formula; space group; case; theory; result
MoIr2; Cmcm; -; GGA-PBEsol; bulk resistivity at room temperature 18.3 μΩ cm
ScTaVO6; P42nm; -; r²SCAN+U; "T_C 5.1 K; mean-field transition temperature T_MF 7.2 K; Curie–Weiss θ 7.2 K; width of the magnon spectrum 7.6 meV; magnon stiffness 12 meV Å²; micromagnetic exchange constant 0.05 pJ/m"
LiY4Al3; I4/mmm; -; r²SCAN; "imaginary part of the interband dielectric function averaged over 800–2500 nm 25.4; mean absorption cross section per unit volume of a small sphere in water at wavelengths from 700 to 1350 nm 3.9 μm² per μm³; mean absorption cross section per unit volume of a small sphere in water at wavelengths from 400 to 700 nm 15.4 μm² per μm³"
ordered ZnSnSb1.5P0.5; C2; at 300 K; r²SCAN+rVV10; "a-axis lattice thermal conductivity 10 W m-1 K-1; lattice contribution to the b-axis thermal conductivity 11 W m-1 K-1; κ_lat (c axis) 10 W m-1 K-1"